Mg$_2$Ir$_2$Sn in C2/c, monoclinic
functional: r²SCAN
DOS at E$_F$: 0.20 per eV per atom

LaIrIn2Te in P4/mmm
functional: r²SCAN+rVV10
DOS at E$_F$: 0.19 per eV per atom